{"compound": "CaSn3", "space_group": "Pm-3m, No. 221", "system": "compare: mixture", "method": "PBEsol against the same mixture", "energy above the competing phase assemblage at the GGA-PBEsol level [meV atom⁻¹]": -78}